DFT results

We ran DFT-r2SCAN on zinc-blende beryllium sulfide and found that its cell volume V is 115.4 Å³ and its number of atoms in the cell is 8.